{"compound": "monoclinic Fe2CoPt8", "space_group": "C2/m", "method": "DFT-r2SCAN", "plasma frequency ωp [eV]": 3.79, "root mean square (RMS) electron velocity on the Fermi surface [×10⁵ m/s]": 3.38, "resistivity–mean free path product (ρλ) [×10⁻¹⁶ Ω m²]": 14.3, "minimum plasma frequency [eV]": 3.54, "maximum Drude plasma frequency [eV]": 3.98, "resistivity scaling figure of merit ρλ for the best axis [×10⁻¹⁶ Ω m²]": 12.6}
{"compound": "kukharenkoite-(Ce) (Ba2Ce(CO3)3F)", "method": "DFT-HSE06", "largest absolute integrated magnetization in any Ce atomic sphere [Bohr magnetons]": 0.95}
{"compound": "CaZnCoF6", "space_group": "P-31c", "method": "r2SCAN+U and HSE06", "optical dielectric constant": 2.17, "phonon contribution to the static permittivity": 4.40, "n": 1.47, "birefringence": 0.036, "normal-incidence reflectivity from ε∞": 0.036, "optical polarizability [Å³ per formula unit]": 7.83}
{"compound": "orthorhombic Cu2AgZn", "space_group": "Pmmn", "method": "DFT-r2SCAN", "ρλ product along the least favorable axis [×10⁻¹⁶ Ω m²]": 9.84}
{"compound": "Ga7AlP8", "space_group": "F-43m", "method": "DFT-r2SCAN", "dimensionless Fröhlich coupling strength for electrons": 0.223, "binding energy of the electron polaron [meV]": 11, "effective mass of the electron polaron [m_0]": 0.35, "Fröhlich electron-phonon coupling parameter for holes": 0.231, "polaronic binding energy of a hole [meV]": 12, "polaron effective mass mp* (holes) [m_0]": 0.48}
{"compound": "orthorhombic CdGaON", "space_group": "Pca21", "system": "cadmium vacancy defect, host decomposition products as atomic reservoirs", "method": "r2SCAN with HSE06 band edges", "formation energy ΔEf with the Fermi level at the center of the bandgap [eV]": 3.82}
{"compound": "tetragonal La2NiIn10", "space_group": "I4/mmm", "method": "DFT-r2SCAN", "computed energy band gap [eV]": 0.00}
{"compound": "orthorhombic BaSn2Bi", "space_group": "Cmcm", "method": "r2SCAN+rVV10", "mean atomic volume [A^3/atom]": 32.7}
{"compound": "tetragonal FeCo6", "space_group": "I4/mmm", "method": "DFT-r2SCAN", "remark": "metallic, and in good metals electrons carry most of the heat", "ratio of bulk to shear moduli (K/G)": 1.87, "compressional wave velocity [km/s]": 6.32, "sound velocity vT (shear mode) [km/s]": 3.53, "mean sound velocity vm [km/s]": 3.93, "Debye temperature [K]": 525, "minimum lattice thermal conductivity κ_min [W/m·K]": 1.5}
{"compound": "TaNb2C2", "space_group": "Immm", "method": "DFT-r2SCAN", "elastic tensor component C44 [GPa]": 95.2, "elastic tensor component C55 [GPa]": 158, "elastic tensor component C66 [GPa]": 128}
{"compound": "monoclinic Sc2Au2Zn3", "space_group": "C2/m", "system": "neutral native zinc interstitial, relative to the pure elements, supercell of 28 atoms", "method": "r2SCAN-L", "remark": "doubtful: it includes the strain energy of another functional's geometry", "energy of formation [eV]": 0.77}
{"compound": "triclinic Li4Co3O7", "space_group": "P-1", "method": "r2SCAN+U", "occupation n_3d per Co atom": 7.1, "DOS-weighted average of E − E_VBM over occupied Co 3d states [eV]": -2.65, "occupation n_2p per O atom": 5.1, "DOS-weighted average of E − E_VBM over occupied O 2p states [eV]": -3.25}